Computed values

Within DFT (r2SCAN), Ru₂YZn₂₀ in Fd-3m, cubic is found to have a V_zz at the Y nucleus of 0.00 ×10²¹ V/m², a V_zz at the Ru nucleus of -8.37 ×10²¹ V/m², a (V_xx − V_yy)/V_zz at the Ru site of 0.00, a Ru quadrupolar coupling magnitude of 93.1 MHz and a Ru NQR frequency ν_NQR (highest line) of 27.9 MHz.
AlC₂Mn₂Ti in P6₃/mmc, hexagonal was studied in DFT (r2SCAN), where its V_zz at the Ti nucleus equals 0.78 ×10²¹ V/m², its (V_xx − V_yy)/V_zz at the Ti site equals 0.00, its Ti quadrupolar coupling magnitude equals 4.68 MHz, its Ti NQR frequency ν_NQR (highest line) equals 1.00 MHz, its V_zz at the Mn nucleus equals -1.70 ×10²¹ V/m² and its (V_xx − V_yy)/V_zz at the Mn site equals 0.00.
Ni₉Ti₂Zr in R3m, rhombohedral was studied in DFT (r2SCAN), where its V_zz at the Zr nucleus equals -2.00 ×10²¹ V/m², its (V_xx − V_yy)/V_zz at the Zr site equals 0.00, its Zr quadrupolar coupling magnitude equals 8.52 MHz and its Zr NQR frequency ν_NQR (highest line) equals 2.55 MHz.
ScPd6In in P4/mmm was studied in DFT (r2SCAN), where its V_zz at the Sc nucleus equals -0.11 ×10²¹ V/m², its (V_xx − V_yy)/V_zz at the Sc site equals 0.00, its Sc quadrupolar coupling magnitude equals 0.596 MHz, its Sc NQR frequency ν_NQR (highest line) equals 0.128 MHz and its V_zz at the In nucleus equals -0.01 ×10²¹ V/m².